Calculated properties

revPBE0 gives C$_{4}$H$_{5}$ClN$_{2}$O$_{4}$ (P2$_{1}$/c, #14) (under 4.5 GPa) a theoretical min. direct gap of 5.647 eV. r2SCAN+rVV10 shifted to the HSE06 gap gives C$_{4}$H$_{6}$Cl$_{2}$CuN$_{2}$O$_{2}$ (Pc, #7) a refractive index in the long-wavelength limit of 1.79, a high-frequency relative permittivity of 3.20, a refractive index at 589 nm of 1.83, an optical anisotropy Δn in the long-wavelength limit of 0.194, a 589 nm birefringence of 0.222 and a V$_{d}$ of 25. r2SCAN+U gives the francium neptunium fluoride FrNp$_{2}$F$_{8}$ (C2/m, #12) a local magnetic moment on Np of 3.09 μ_B. r2SCAN+U+rVV10 predicts that the thallium copper palladium bromide Tl$_{3}$Cu$_{2}$PdBr$_{8}$ (P$\bar{3}$m1, #164) has a N_6s(E$_{F}$) of Tl in states/(eV·Tl atom) of 0.013, a N_6p(E$_{F}$) of Tl in states/(eV·Tl atom) of 0.013, a N_3d(E$_{F}$) of Cu in states/(eV·Cu atom) of 0.21, a N_4d(E$_{F}$) of Pd in states/(eV·Pd atom) of 1.08 and a N_4p(E$_{F}$) of Br in states/(eV·Br atom) of 0.21. r2SCAN+rVV10 gives CuMoTeO6 (P21212) an isochoric specific heat capacity (298 K) of 0.446 kJ/(kg K). r2SCAN+U gives Pb$_{2}$Ni(PO$_{4}$)$_{2}$ (P2$_{1}$/c, #14) a T$_{N}$ of 2.1 K, a mean-field critical temperature of 4.3 K, a Θ$_{CW}$ of -4.1 K, a magnon energy bandwidth of 1.3 meV, a maximum magnon propagation speed of 0.72 km s⁻¹ and a min. magnon speed of 0.21 km s⁻¹. r2SCAN meta-GGA predicts that YWB4 (Pbam) has a shear modulus μ of 206 GPa and an elastic modulus of 475 GPa. r2SCAN+D3(BJ) predicts that nitrosyl fluoride (P2$_{1}$2$_{1}$2$_{1}$, #19) (remark: doubtful: it relaxed to a cell whose proportions differ from the given one's by over 8%) has a heat of formation of -0.48 eV/atom. r2SCAN meta-GGA predicts that AgBi(SO$_{4}$)$_{2}$ (R$\bar{3}$, #148) has an E above hull of 32 meV per atom, a cohesion energy of 4.11 eV/atom, a density ρ of 5.42 g/cm^3 and a formation energy with SOC of -1.248 eV/atom. optB88-vdW gives Ca substituting for Na in KNaTa2O6 (Fm-3m) (1 in 4) (remark: doubtful: it includes the strain energy of another functional's geometry) an energy of substitution of -1.95 eV. r2SCAN+rVV10 with HSE06 band edges predicts that the Tl(10$\bar{1}$0)–monolayer MoTe$_{2}$ interface (remark: this method failed a lab check: a barrier's change between two contacts, against spectra) has a Schottky barrier to the conduction band of 0.345 eV and a Schottky barrier to the valence band of 1.03 eV. r2SCAN meta-GGA predicts that CuAsSe (P$\bar{3}$m1, #164) has a N_3d(E$_{F}$) of Cu in states/(eV·Cu atom) of 0.15, a N_4s(E$_{F}$) of As in states/(eV·As atom) of 0.056, a N_4p(E$_{F}$) of As in states/(eV·As atom) of 0.30 and a N_4p(E$_{F}$) of Se in states/(eV·Se atom) of 0.28. r2SCAN meta-GGA predicts that a statistically disordered mixed crystal of Y$_{0.25}$Sc$_{0.75}$B$_{2}$ (P6/mmm, #191) has an alloy mixing energy E$_{mix}$ of 27.6 meV per atom, an enthalpic interaction parameter of 0.441 eV per shared site, a density ρ of 4.05 g/cm^3 and a V/V$_{Vegard}$ − 1 of 0.5 %. r2SCAN meta-GGA gives AgZnAsS$_{3}$ (Cc, #9) an energy separation between the two highest valence bands of 0.04 eV. r2SCAN+rVV10 with HSE06 band edges predicts that Pm-3m NdCd(110) on F-43m BeTe(110) (remark: this method failed a lab check: a barrier's change between two metals on one substrate; 4f levels left out) has a Schottky barrier to the conduction band of 1.01 eV and a Schottky barrier to the valence band of 1.38 eV. phonons alone in r2SCAN, at 300 K predicts that Ti$_{3}$GeO (Cmcm, #63) (spin-orbit: if heavy) has a phonon contribution to the electrical resistivity at 300 K at the r2SCAN level, with any spin-orbit coupling (SOC) correction included of 47.57 μΩ·cm and an electron MFP at 300 K (r²SCAN, incl. SOC correction if any) of 4.7 nm. HSE06 + SOC predicts that CB electrons in strontium bismuth fluoride Sr$_{5}$Bi$_{3}$F (I4/mcm, #140) has a Seebeck coefficient (1e+18 cm⁻³ doping, 300 K) of -88 μV/K, a Seebeck coefficient (1e+19 cm⁻³ doping, 300 K) of -70 μV/K and a Seebeck coefficient (1e+20 cm⁻³ doping, 300 K) of -58 μV/K. r2SCAN meta-GGA predicts that the lanthanum platinum silver germanide La$_{3}$Pt$_{2}$Ag$_{2}$Ge$_{4}$ (Immm, #71) has a number of 5d electrons per lanthanum atom in filled states of 2.0, a normalized first moment of the occupied La 5d projected density of states about E$_{F}$ of -2.43 eV, a number of 4f electrons per lanthanum atom in filled states of 0.2, a normalized first moment of the occupied La 4f projected density of states about E$_{F}$ of -1.73 eV, a number of 5d electrons per platinum atom in filled states of 8.9 and a normalized first moment of the occupied Pt 5d projected density of states about E$_{F}$ of -3.49 eV. r2SCAN+U predicts that the yttrium zinc manganese oxide Y$_{2}$ZnMnO$_{6}$ (P2$_{1}$/c, #14) has a manganese electric field gradient (V$_{zz}$) of 1.29 ×10²¹ V/m², an asymmetry parameter of the electric field gradient at Mn of 0.33, a magnitude of C$_{Q}$(Mn) of 10.3 MHz and a frequency of the uppermost Mn NQR line of 3.03 MHz. r2SCAN+rVV10 gives the barium bismuth aluminum telluride Ba$_{2}$BiAlTe$_{5}$ (Cmc2$_{1}$, #36) (remark: without LO-TO splitting) a top zone-centre optical mode of 341 1/cm. r2SCAN meta-GGA gives a statistically disordered mixed crystal of Ta$_{0.233}$Nb$_{0.767}$N (P$\bar{6}$m2, #187) a mean nearest-neighbour Ta–N distance of 2.22 Å and a mean nearest-neighbour Nb–N distance of 2.23 Å. r2SCAN meta-GGA gives Zn3V2TeO10 (P21/c) an electron effective mass m* of 5.80 m_0. r2SCAN meta-GGA predicts that a self-trapped hole (STH) in SrCuTeF (P4/nmm, #129) (remark: no self-trapped carrier was found) has a self-trapping energy of 0.00 eV. r2SCAN+rVV10 gives Cs7NbIn3As5 (P-1) an E above hull of 0.0 meV per atom, a cohesion energy of 2.86 eV/atom and a density ρ of 4.67 g/cm^3. In experiments on Cs7NbIn3As5 (P-1), the density is 4.642 g/cm³ (triclinic, single crystal, calculated from unit cell, X-ray).